DFT results

| Crystal | Space group | Method | Result |
|---|---|---|---|
| LiInCu4 | F-43m | BEEF-vdW | unit-cell volume (Z = 4) 356.8 Å³ |
| PdPtB | #10 | DFT-r2SCAN | cell volume (6 atoms) 77.46 Å³ |
| phosphorus nitride imide | #146 | r2SCAN+rVV10 | cell volume V (hexagonal axes, Z = 9) 364.3 Å³ |
| senarmontite (diantimony trioxide) | - | CHGNet 0.3.0+D3(BJ) (machine-learned potential) | cell volume 1295 Å³; number of formula units Z 16; volume per atom 16.19 Å³ |